Simulation summary

Q: What does r2SCAN give for Sc6Zn5Al (space group #65)?
A: The unit cell volume (Z = 2) is 447.1 Å³.

Task: estimate the r2SCAN result for In2Ga2NAs3 (space group R3m).
Answer: unit cell volume (hexagonal axes, 24 atoms) 532.4 Å³ and volume per atom 22.18 Å³

Q: What does PET-OMat-S (machine-learned potential) give for SnGe (space group #51)?
A: The unit-cell volume is 120.4 Å³ and the number of formula units Z is 2.

Q: What does PET-MAD-S 1.6 (machine-learned potential) give for AgAlSe2 (space group P63/mmc)?
A: The unit cell volume is 185.8 Å³ and the number of atoms in the cell is 8.

Task: estimate the PET-MAD-S 1.6 (machine-learned potential) result for Cu2AuAl (space group #216).
Answer: unit cell volume 219.0 Å³ and number of atoms in the cell 16

Q: What does r2SCAN give for LiGe (space group #166)?
A: The volume of the unit cell (hexagonal axes) is 216.6 Å³ and the number of atoms in the cell is 12.

Task: estimate the PBE result for C15 ZrCr2 (space group #227).
Answer: unit cell volume (Z = 8) 363.4 Å³

Task: estimate the r2SCAN result for La14ZnIn (space group #123).
Answer: conventional cell volume (Z = 1) 553.6 Å³ and volume per atom 34.60 Å³

Task: estimate the r2SCAN+rVV10 result for C11H18O3 (space group #4).
Answer: cell volume V (Z = 2) 530.6 Å³

Task: estimate the r2SCAN+U result for Na7Fe3O8 (space group #2).
Answer: conventional cell volume 484.2 Å³ and number of formula units Z 2

Task: estimate the HSE06+D3 result for CuHgTe2 (space group #122).
Answer: unit-cell volume (Z = 4) 447.2 Å³

Q: What does r2SCAN give for Ca2ScAsO6 (space group #225)?
A: The conventional cell volume (40 atoms) is 457.6 Å³.

Task: estimate the r2SCAN result for Al5P4As (space group #82).
Answer: unit cell volume 419.8 Å³ and number of formula units Z 2

Q: What does PET-OMat-S (machine-learned potential) give for CoAl3 (space group P42/mnm)?
A: The unit-cell volume (Z = 4) is 246.3 Å³.

Task: estimate the BEEF-vdW result for CdZrN2 (space group I41/amd).
Answer: unit cell volume (Z = 4) 213.2 Å³

Task: estimate the r2SCAN+rVV10 result for AsPoBr (space group #156).
Answer: cell volume V (3 atoms) 87.48 Å³

Task: estimate the SevenNet-0 (machine-learned potential) result for Ga5PAs2Sb2 (space group #119).
Answer: volume of the conventional unit cell 506.4 Å³, number of formula units Z 2 and volume per atom 25.32 Å³

Task: estimate the r2SCAN result for Ni2BeGe (space group Fm-3m).
Answer: unit cell volume (16 atoms) 167.8 Å³ and volume per atom 10.49 Å³

Q: What does r2SCAN give for NaBaScWO6 (space group #216)?
A: The volume of the conventional unit cell (Z = 4) is 522.0 Å³.

Q: What does r2SCAN give for La5Ni8Cu4 (space group #119)?
A: The unit-cell volume is 580.7 Å³, the number of formula units Z is 2 and the volume per atom is 17.08 Å³.

Q: What does PBEsol give for B2 PdCu (space group Pm-3m)?
A: The conventional cell volume (Z = 1) is 25.99 Å³.

Task: estimate the LDA result for Ga2Te5 (space group #87).
Answer: unit cell volume (Z = 2) 404.7 Å³

Task: estimate the PBE result for LiTaIrGa (space group #216).
Answer: cell volume V 233.4 Å³, number of formula units Z 4 and volume per atom 14.59 Å³

Q: What does r2SCAN give for Ca3As2F (space group #15)?
A: The cell volume is 1136 Å³ and the number of atoms in the cell is 48.